Calculated properties

Q: What does r2SCAN give for PNO (space group Cc) (ε_biax = +3% in the (001) plane)?
A: The lowest zone-center optical phonon frequency (negative if imaginary) is 207.0 cm^-1, the directionally averaged lattice thermal conductivity κL at 300 K is 41.31 W/mK and the average lattice thermal conductivity of the isotopically pure crystal at 300 K is 41.35 W/mK.

Q: What does r2SCAN+rVV10 with HSE06 band edges give for the BiITe/GaS vdW heterojunction (remark: this method failed a lab check: barrier for holes)?
A: The valence band offset of GaS with respect to BiITe is -1.043 eV.

Task: estimate the r2SCAN result for YIrAl5 (space group P4/mmm).
Answer: bulk resistivity at room temperature 12.0 μΩ·cm

Task: estimate the r2SCAN+rVV10 result for a film of TiSi2(001) (Cmcm) on hexagonal MoS2(0001) (remark: this method failed a lab check: work of separation).
Answer: ideal work of separation 0.577 J/m^2

Task: estimate the r2SCAN result for Ba4IrAg (space group C2/c) (remark: metallic, and in good metals electrons carry most of the heat).
Answer: B/G 2.30, longitudinal acoustic velocity 2.04 km/s, vt 1.07 km/s, average sound velocity 1.20 km/s, ΘD 102 K and lower limit of lattice thermal conductivity 0.19 W/mK

Q: What does r2SCAN give for Mn6Fe7(02-21) (space group R-3m)?
A: The γ_surf is 2.17 J/m^2.

Task: estimate the r2SCAN result for Hf3Si (space group Pm-3n).
Answer: density of electronic states at εF 1.09 per eV per atom

Q: What does r2SCAN give for amorphous W53Zr28Al14Cu5 (remark: a learned potential made the glass)?
A: The Kubo–Greenwood ρdc at 300 K is 168 μΩ·cm.

Task: estimate the r2SCAN+rVV10 result for C3H6IN3S2 (space group C2/c).
Answer: occupation n_2p per C atom 2.2, mean energy of the filled carbon 2p states measured from the valence band edge -6.08 eV, occupation n_1s per H atom 0.5, mean energy of the filled hydrogen 1s states measured from the valence band edge -7.14 eV, occupation n_2p per N atom 3.6 and mean energy of the filled nitrogen 2p states measured from the valence band edge -5.22 eV

Task: estimate the HSE06 result for F-43m InP(110) on F-43m CdSe(110).
Answer: valence band offset of InP with respect to CdSe 0.41 eV

Q: What does r2SCAN+rVV10 give for a film of hexagonal BN(0001) on cubic CdTe(110)?
A: The ideal work of separation is 0.209 J/m^2, the shortest interatomic distance across the interface is 3.57 Å and the interface dipole (ID) is -0.163 eV.

Task: estimate the r2SCAN result for Pt6Bi2As (space group C2/m).
Answer: density of electronic states at εF 0.66 per eV per atom

Q: What does PBEsol give for MoCo2Pt (space group I4/mmm)?
A: The DOS within ~0.4 eV of EF is 1.193 states/eV per atom and the largest atomic spin magnetic moment is 0.907 μ_B.

Q: What does r2SCAN+rVV10 give for CuCdAlTe3 (space group Cm)?
A: The G-modulus is 21 GPa and the E-modulus is 56 GPa.

Task: estimate the r2SCAN result for CaYCuZn (space group P4mm).
Answer: electric field gradient Vzz at Cu -1.63 ×10²¹ V/m², EFG asymmetry (Cu) 0.00, size of the Cu NMR quadrupolar coupling CQ 8.67 MHz, highest-frequency Cu NQR line 4.33 MHz, electric field gradient Vzz at Zn -0.17 ×10²¹ V/m² and EFG asymmetry (Zn) 0.00

Q: What does r2SCAN+D3(BJ) give for ordered Zr0.5Ti0.5Te2 (space group C2/m) (-1.2% strain applied along the [100] axis)?
A: The computed VBM–CBM gap is 0.00 eV.